DFT (r2SCAN) run on BaS3 [P-421m, tetragonal] finished: unit-cell volume (Z = 2) = 201.5 Å³, volume per atom = 25.19 Å³
DFT (LDA) run on h-BN [P63/mmc] finished: unit-cell volume (4 atoms) = 34.16 Å³
r2SCANh run on alpha-GaAgO2 [R-3m, rhombohedral] finished: unit-cell volume (hexagonal axes) = 142.6 Å³, number of atoms in the cell = 12
SCAN+rVV10 run on β-Cr2N finished: unit-cell volume (9 atoms) = 85.13 Å³
MACE-MPA-0 (machine-learned potential) run on AlInO3 [I4/mcm, tetragonal] finished: unit-cell volume (Z = 4) = 204.4 Å³
r2SCAN+rVV10 run on AgCuZnAl [F-43m] finished: unit-cell volume (16 atoms) = 225.5 Å³
hybrid DFT (HSE06) run on SrTiO3 [R-3c] finished: unit-cell volume (hexagonal axes, Z = 6) = 354.3 Å³
DFT (PBE) run on TiHfPbSrO6 [Pmmm, orthorhombic] finished: unit-cell volume = 132.9 Å³, number of atoms in the cell = 10, volume per atom = 13.29 Å³
DFT (r2SCAN) run on CsAsTeO6 [P6322] finished: unit-cell volume (Z = 2) = 301.3 Å³
DFT (LDA) run on Al2SeS [R3m, rhombohedral] finished: unit-cell volume (hexagonal axes) = 268.2 Å³, number of formula units Z = 3
hybrid DFT (HSE06) run on ordered Zr0.25Ti0.75O2 [P2/c, monoclinic] finished: unit-cell volume (24 atoms) = 249.4 Å³
PET-OMat-S (machine-learned potential) run on CdZn4SeTe4 [R3m] finished: unit-cell volume (hexagonal axes) = 889.2 Å³, number of formula units Z = 3
DFT (r2SCAN) run on YNaSe2 [P-3m1, trigonal] finished: unit-cell volume = 103.8 Å³, number of atoms in the cell = 4
rVV10 run on MoSnS2Se2 [C2/m, monoclinic] finished: unit-cell volume = 281.5 Å³, number of formula units Z = 2, volume per atom = 23.46 Å³
hybrid DFT (HSE06) run on NaMnSe2 [I-4m2] (remark: doubtful: it relaxed to a cell whose proportions differ from the given one's by over 8%) finished: unit-cell volume (8 atoms) = 194.6 Å³, volume per atom = 24.33 Å³
DFT (r2SCAN) run on 2H-CuAlO2 [P63/mmc] finished: unit-cell volume = 79.16 Å³, number of atoms in the cell = 8, volume per atom = 9.895 Å³
PET-MAD-S 1.6 (machine-learned potential) run on MoWN [I41md, tetragonal] finished: unit-cell volume (12 atoms) = 143.9 Å³
r2SCAN+rVV10 run on Hg(NO3)I [Pnma] finished: unit-cell volume (24 atoms) = 478.6 Å³, volume per atom = 19.94 Å³
r2SCAN+rVV10 run on GaYO2S [P4mm, tetragonal] finished: unit-cell volume = 76.36 Å³, number of atoms in the cell = 5
PET-MAD-S 1.6 (machine-learned potential) run on PtV5C2 [Immm, orthorhombic] finished: unit-cell volume (Z = 2) = 183.0 Å³
DFT (PBEsol) run on Ge3Sn4C3 [R3m, rhombohedral] finished: unit-cell volume (hexagonal axes, Z = 3) = 565.9 Å³
SG4 run on Mo finished: unit-cell volume = 30.72 Å³, number of atoms in the cell = 2, volume per atom = 15.36 Å³
MACE-MPA-0 (machine-learned potential) run on W4NbTa [P-3m1, trigonal] finished: unit-cell volume = 100.1 Å³, number of formula units Z = 1
DFT (r2SCAN) run on Ni2NbSi2 [I4/mmm, tetragonal] finished: unit-cell volume = 127.5 Å³, number of formula units Z = 2
DFT (r2SCAN) run on Bi2PbIn [P-6m2, hexagonal] finished: unit-cell volume = 137.1 Å³, number of formula units Z = 1, volume per atom = 34.28 Å³
DFT (r2SCAN) run on AlSn2Ni2 [P-3m1, trigonal] finished: unit-cell volume (5 atoms) = 82.80 Å³
PET-OMat-S (machine-learned potential) run on Sn2CdAg2Au4 [Cm, monoclinic] finished: unit-cell volume (18 atoms) = 369.0 Å³
PET-OMAD-S (machine-learned potential) run on KBr2 [C2/m] finished: unit-cell volume (12 atoms) = 470.2 Å³, volume per atom = 39.18 Å³
DFT (PBE) run on SnHfSrBaO6 [Pmmm, orthorhombic] finished: unit-cell volume = 143.8 Å³, number of atoms in the cell = 10
vdW-DF-cx run on ordered WS1.25Te0.75 [P3m1, trigonal] finished: unit-cell volume = 242.8 Å³, number of atoms in the cell = 12
DFT (r2SCAN) run on CaCu3O4 [P4/mmm] finished: unit-cell volume (8 atoms) = 95.76 Å³
DFT (r2SCAN) run on AlFeMgTe4 [P3m1, trigonal] finished: unit-cell volume = 218.8 Å³, number of atoms in the cell = 7